Computed values

r2SCAN+rVV10 with HSE06 band edges gives Ge vacancy in ZnInGeAs3 (Cm) (in the growth that favours it most) an energy of formation for net charge +2 with the electron chemical potential at the VBM of 2.17 eV, an energy of formation for net charge +1 with the electron chemical potential at the VBM of 2.29 eV, an energy of formation for net charge 0 with the electron chemical potential at the VBM of 1.84 eV, an energy of formation for net charge -1 with the electron chemical potential at the VBM of 2.48 eV and an energy of formation for net charge -2 with the electron chemical potential at the VBM of 3.33 eV.
r²SCAN gives Zr6C3ON2 (C2/m) a real permittivity ε′ at 633 nm of -6.2 and an Im(ε) at 633 nm of 5.3.